Q: What does r2SCAN+U+rVV10 give for FeTeBr7 (P1, #1)?
A: The electron mass (at 5° from a) is 12 m_e and the electron mass (at 20° from [011]) is 33 m_e.

Task: estimate the r²SCAN result for SrAl2O4 (Ama2).
Answer: electron mass (along c) 0.45 m_e, electron mass (along a) 0.47 m_e and electron mass (along b) 0.48 m_e

Q: What does r2SCAN+rVV10 give for LiPuSnCl6 (lithium plutonium tin chloride) (P-31c, #163)?
A: The electron mass (in the ab plane) is 26 m_e and the electron mass (along c) is 35 m_e.

Task: estimate the r2SCAN+U+rVV10 result for CsGeVCl6 (P312, #149).
Answer: electron mass (in the ab plane) 4.6 m_e

Task: estimate the r²SCAN result for AcAlTeO6 (P-31c).
Answer: electron mass (in the ab plane) 0.49 m_e and electron mass (along c) 0.68 m_e

Task: estimate the r²SCAN result for Zn3In2O6 (zinc indium oxide) (P1, #1).
Answer: electron mass (at 2° from the normal to the ab plane) 0.22 m_e and electron mass (across that direction) 0.20 m_e

Q: What does r2SCAN+rVV10 give for CaGaSb (calcium gallium antimonide) (Pnma, #62)?
A: The electron mass (along b) is 0.64 m_e, the electron mass (along c) is 0.65 m_e and the electron mass (along a) is 1.1 m_e.

Q: What does r²SCAN give for NaInP2S7 (C2, #5)?
A: The electron mass (along b) is 0.71 m_e, the electron mass (along a) is 3.3 m_e and the electron mass (normal to the ab plane) is 13 m_e.

Task: estimate the r²SCAN result for AgBSe2 (Cc, #9).
Answer: electron mass (at 6° from the normal to the ab plane) 0.38 m_e, electron mass (along b) 1.2 m_e and electron mass (at 6° from a) 1.8 m_e

Q: What does r²SCAN give for K2(N3)Br (P4/mbm, #127)?
A: The electron mass (in the ab plane) is 0.58 m_e and the electron mass (along c) is 2.3 m_e.

Task: estimate the r2SCAN+rVV10 result for RbPrHgSe3 (Cmcm).
Answer: electron mass (along a) 0.22 m_e, electron mass (along c) 0.24 m_e and electron mass (along b) 0.35 m_e

Q: What does r2SCAN+rVV10 give for Rb4Ce3NpS8 (rubidium cerium neptunium sulfide) (R-3m, #166)?
A: The electron mass (in the ab plane) is 0.86 m_e and the electron mass (along c) is 0.88 m_e.

Task: estimate the r2SCAN+rVV10 result for LiTlBr4 (I-4).
Answer: electron mass (in the ab plane) 0.49 m_e and electron mass (along c) 0.90 m_e

Q: What does r2SCAN+U give for PbCrNbO6 (lead chromium niobium oxide) (P-31c, #163)?
A: The electron mass (in the ab plane) is 1.6 m_e and the electron mass (along c) is 1.5 m_e.

Q: What does r²SCAN give for Ra2YO3Cl (P4/nmm, #129)?
A: The electron mass (in the ab plane) is 0.39 m_e and the electron mass (along c) is 1.3 m_e.

Q: What does r²SCAN give for Li7Cu2N3 (lithium copper nitride) (R-3m, #166)?
A: The electron mass (in the ab plane) is 0.31 m_e and the electron mass (along c) is 0.16 m_e.

Q: What does r2SCAN+rVV10 give for RbNaAl2Cl8 (rubidium sodium aluminum chloride) (R-3, #148)?
A: The electron mass (in the ab plane) is 0.42 m_e and the electron mass (along c) is 0.45 m_e.

Task: estimate the r²SCAN result for La3MgAlS7 (lanthanum magnesium aluminum sulfide) (P6_3, #173).
Answer: electron mass (in the ab plane) 1.2 m_e and electron mass (along c) 1.1 m_e

Task: estimate the r2SCAN+rVV10 result for C14H15BrO (P2_1, #4).
Answer: electron mass (at 20° from [10−1]) 5.5 m_e and electron mass (at 19° from [101]) 8.9 m_e

Task: estimate the r²SCAN result for LaZrTa3O11 (lanthanum zirconium tantalum oxide) (C2, #5).
Answer: electron mass (along [101]) 3.8 m_e, electron mass (at 25° from a) 6.9 m_e and electron mass (along b) 20 m_e

Task: estimate the r2SCAN+U result for Ca2YMoO6 (P21/c).
Answer: electron mass (along b) 0.81 m_e, electron mass (along a) 0.99 m_e and electron mass (normal to the ab plane) 4.9 m_e

Task: estimate the r²SCAN result for Na2PaNpO6 (P21/c).
Answer: electron mass (at 14° from a) 47 m_e

Task: estimate the r2SCAN+rVV10 result for Sr3SeS2 (Immm, #71).
Answer: electron mass (along b) 0.39 m_e, electron mass (along a) 0.42 m_e and electron mass (along c) 0.42 m_e

Q: What does r²SCAN give for Rb2TeOF4 (Cmcm, #63)?
A: The electron mass (along a) is 1.6 m_e, the electron mass (along b) is 2.1 m_e and the electron mass (along c) is 2.4 m_e.

Q: What does r²SCAN give for EuV2O6(IO3) (Pbcm, #57)?
A: The electron mass (along c) is 24 m_e.

Q: What does r2SCAN+rVV10 give for PbIrCl6 (lead iridium chloride) (P-1, #2)?
A: The electron mass (at 2° from b) is 6.3 m_e and the electron mass (at 4° from [10−1]) is 29 m_e.

Q: What does r2SCAN+rVV10 give for SrCaMgAsP (Cmc2_1, #36)?
A: The electron mass (along a) is 0.18 m_e, the electron mass (along c) is 0.74 m_e and the electron mass (along b) is 0.90 m_e.

Task: estimate the r²SCAN result for Sr2PtHfO6 (strontium platinum hafnium oxide) (C2/m, #12).
Answer: electron mass (normal to the bc plane) 0.34 m_e, electron mass (along c) 0.80 m_e and electron mass (along b) 0.82 m_e

Task: estimate the r²SCAN result for Rb2K2PdO4 (C2/m).
Answer: electron mass (at 12° from the normal to the bc plane) 12 m_e, electron mass (along b) 23 m_e and electron mass (at 12° from c) 27 m_e

Task: estimate the r2SCAN+rVV10 result for Ba4SnTe5 (I4).
Answer: electron mass (in the ab plane) 0.41 m_e and electron mass (along c) 0.50 m_e

Task: estimate the r²SCAN result for NH4B3O5 (C2/c, #15).
Answer: electron mass (at 6° from [101]) 0.54 m_e, electron mass (along b) 0.65 m_e and electron mass (at 3° from [10−1]) 0.73 m_e

Task: estimate the r2SCAN+rVV10 result for aluminum monotelluride (R-3m, #166).
Answer: electron mass (in the ab plane) 0.52 m_e and electron mass (along c) 0.30 m_e